Simulation summary

Formula & Symmetry & Functional & Result \\
\hline
Ag3Bi2GeTe6 & C2/m, No. 12 & r2SCAN+rVV10 & N_5p(E_F) of Te in states/(eV·Te atom) 0.38 \\
Ca2Ir2Zn3 & C2/m, No. 12 & r²SCAN & N_3d(E_F) of Ca in states/(eV·Ca atom) 0.31; N_5d(E_F) of Ir in states/(eV·Ir atom) 0.51; N_3d(E_F) of Zn in states/(eV·Zn atom) 0.015 \\
Hf5TiC6 & C2/m, No. 12 & r²SCAN & N_5d(E_F) of Hf in states/(eV·Hf atom) 0.077; N_3d(E_F) of Ti in states/(eV·Ti atom) 0.13; N_2p(E_F) of C in states/(eV·C atom) 0.15 \\
BaNbAs & P4/nmm, No. 129 & r2SCAN+rVV10 & N_5d(E_F) of Ba in states/(eV·Ba atom) 0.31; N_4d(E_F) of Nb in states/(eV·Nb atom) 0.31; N_4s(E_F) of As in states/(eV·As atom) 0.003; N_4p(E_F) of As in states/(eV·As atom) 0.026 \\
Ca2YIrO6 & P21/c & r²SCAN & N_3d(E_F) of Ca in states/(eV·Ca atom) 0.032; N_4d(E_F) of Y in states/(eV·Y atom) 0.084; N_5d(E_F) of Ir in states/(eV·Ir atom) 1.59; N_2p(E_F) of O in states/(eV·O atom) 0.17 \\
Tb3MnB7 & Cmcm, No. 63 & r²SCAN & N_5d(E_F) of Tb in states/(eV·Tb atom) 0.34; N_3d(E_F) of Mn in states/(eV·Mn atom) 0.61; N_2p(E_F) of B in states/(eV·B atom) 0.069 \\
AlZr4Se8 & F-43m, No. 216 & r²SCAN & N_3p(E_F) of Al in states/(eV·Al atom) 0.006; N_4d(E_F) of Zr in states/(eV·Zr atom) 1.02; N_4p(E_F) of Se in states/(eV·Se atom) 0.081 \\
YSc2In9 & P4/mmm, No. 123 & r²SCAN & N_4d(E_F) of Y in states/(eV·Y atom) 0.53; N_3d(E_F) of Sc in states/(eV·Sc atom) 0.72; N_5s(E_F) of In in states/(eV·In atom) 0.14; N_5p(E_F) of In in states/(eV·In atom) 0.26 \\